Task: estimate the r2SCAN result for HfIr2Si2 [I4/mmm].
Answer: shortest Si–Si distance 2.27 angstrom, shortest Ir–Si distance 2.37 angstrom and shortest Hf–Si distance 3.02 angstrom

Q: What does PBEsol give for Mg2Cd3ZnO6 [C2]?
A: The softest optical mode frequency at q = 0 (negative if unstable) is 53.76 cm⁻¹.